Computed values

MgCaB14 (space group Imma), Si at the B position, 8h position, fractional coordinates 0, 0.14, 0.38 by r2SCAN with HSE06 band edges → transition level ε(+/0) measured from the VBM 1.74 eV, transition level ε(+/0) measured down from the CBM 0.03 eV